Simulation summary

Sc₄O₄S₃ (Amm2) by r2SCAN meta-GGA → formation energy from the elements -2.98 eV per atom
TiNb2Ga3 (Cmmm), on the lattice of TiV2Ga3 by HSE06 hybrid DFT → θD from elastic constants 465.2 K
Hf2ZrCu (P4/mmm) by r2SCAN meta-GGA → unsigned quadrupole coupling constant (QCC) of Zr 17.4 MHz, maximum zirconium nuclear quadrupole resonance (NQR) frequency 5.21 MHz, principal EFG component Vzz at the Cu site -2.72 ×10²¹ V/m², Cu quadrupolar asymmetry parameter ηQ 0.00, unsigned quadrupole coupling constant (QCC) of Cu 14.5 MHz, maximum copper nuclear quadrupole resonance (NQR) frequency 7.25 MHz
InAl₂As₃ (Cc), V_As defect, site 4a at 0.14 0.09 0.39 by HSE06 hybrid DFT (remark: further charges may be stable) → charge-state transition level (+1/+3) referenced to the VBM 0.05 eV, charge-state transition level (+1/+3) under the CBM 1.98 eV, charge-state transition level (−1/+1) referenced to the VBM 1.05 eV, charge-state transition level (−1/+1) under the CBM 0.99 eV, charge-state transition level (−3/−1) referenced to the VBM 1.99 eV, charge-state transition level (−3/−1) under the CBM 0.04 eV
BaSr₂LaSe₄ (P2/m) by r²SCAN+rVV10 → principal EFG component Vzz at the Ba site -2.07 ×10²¹ V/m², Ba quadrupolar asymmetry parameter ηQ 0.09, unsigned quadrupole coupling constant (QCC) of Ba 11.8 MHz, maximum barium nuclear quadrupole resonance (NQR) frequency 5.91 MHz, principal EFG component Vzz at the La site -1.55 ×10²¹ V/m², La quadrupolar asymmetry parameter ηQ 0.47
Y₂SiBr₂ (R3̄m) by r²SCAN+rVV10 → hole effective mass in the ab plane 0.71 m0, hole effective mass along the c axis 18 m0
Ba₄CaZr₅O₁₅ (P4/mmm) by HSE06 hybrid DFT → calculated energy band gap 4.65 eV
In₄NP₂Bi (Pmm2) by PET-OMAD-S (machine-learned potential) (remark: without LO-TO splitting) → top zone-centre optical mode 394 1/cm
Mn₂V₃O₈ (C2/m), at 600 K by r²SCAN+U → phonon thermal conductivity in the a direction inside one 100 nm grain 2.2 W m⁻¹ K⁻¹, lattice thermal conductivity κL of an individual 100 nm crystallite along the b axis 2.5 W m⁻¹ K⁻¹, c-axis lattice thermal conductivity of a single 100 nm grain 3.2 W m⁻¹ K⁻¹
Cs₆TaP₄ (P6₃mc) by r²SCAN+rVV10 → net spin magnetic moment including spin–orbit interaction 0.91 μB per formula unit
Na₂LiGaF₆ (P2₁/c) by r2SCAN meta-GGA → electron effective mass 0.64 m0
SrGeOS (Pbcm), at 300 K by r2SCAN meta-GGA → κL along a 2.3 W m⁻¹ K⁻¹, κL,b 3.9 W m⁻¹ K⁻¹, lattice thermal conductivity κl in the c direction 9.6 W m⁻¹ K⁻¹
Ru₂Te₃Se (Pm) by r²SCAN+rVV10 → electronic density of states N(EF) with SO coupling 0.22 per eV per atom
BaYAgTe₂Se (C2/m) by r²SCAN + SOC → r²SCAN bandgap including SOC 0.85 eV
K₂SrCeF₈ (I4̄m2) by r²SCAN shifted to the HSE06 gap → long-wavelength limit of the optical refractive index n∞ 1.52, ε_inf 2.32, refractive index at a wavelength of 589 nm 1.54, long-wavelength refractive-index anisotropy 0.005, birefringence (λ = 589 nm) 0.006, Abbe number Vd 36
TlF₃ (thallium trifluoride) (Pnma), at 300 K by r2SCAN meta-GGA → phonon thermal conductivity in the a direction inside one 100 nm grain 2.5 W m⁻¹ K⁻¹, lattice thermal conductivity κL of an individual 100 nm crystallite along the b axis 1.8 W m⁻¹ K⁻¹, c-axis lattice thermal conductivity of a single 100 nm grain 1.8 W m⁻¹ K⁻¹
Rh₃PtGe₂ (Pmc2₁) by r2SCAN meta-GGA → elastic constant C44 70.5 GPa, elastic constant C55 93.7 GPa, elastic constant C66 65.5 GPa
BaSrMgCl₆ (P3̄1c) by r²SCAN+rVV10 → energy separation between the two highest valence bands 0.00 eV
LaPdAu2 (Pmmn) by r2SCAN meta-GGA → interband contribution to ε2 at 0.5 eV 25, interband contribution to ε2 at 0.75 eV 28, interband contribution to ε2 at 1 eV 32, interband contribution to ε2 at 1.25 eV 27, interband contribution to ε2 at 1.5 eV 22, interband contribution to ε2 at 2 eV 12
V₂Te₂O₇F₂ (P1̄) by r²SCAN+U+rVV10 → in-plane hole effective mass 8.6 m0, density-of-states mass md* for holes 9.8 m0, effective density of states in the valence band at 300 K 7.7e+20 cm⁻³, E(VB) − E(VB−1) in the spin channel of the valence-band maximum 0.00 eV, energy separation between the spin-up and spin-down valence-band maxima 1.36 eV
Ti₆NiAl (Pm3̄), +0.5% biaxial strain in the (001) plane by HSE06 hybrid DFT → volume 15.8 Å³/atom
Ba3CoSb2O9 (P-3m1) by r²SCAN+U → average self-force constant of Ba 118 N/m, average self-force constant of Co 134 N/m, average self-force constant of Sb 531 N/m, average self-force constant of O 165 N/m
AgP₁₅ (P1̄), valence-band holes by HSE06 + SOC → maximum power factor divided by relaxation time at 300 K 13 ×10¹⁰ W/(m K² s), maximum power factor divided by relaxation time at 600 K 20 ×10¹⁰ W/(m K² s), maximum power factor divided by relaxation time at 900 K 22 ×10¹⁰ W/(m K² s)
Mg₂CrWO₆ (P1) by r²SCAN+U → elastic constant C44 116 GPa, elastic constant C55 101 GPa, elastic constant C66 99.4 GPa, elastic constant C14 -10.3 GPa, elastic constant C15 8.1 GPa, elastic constant C16 1.7 GPa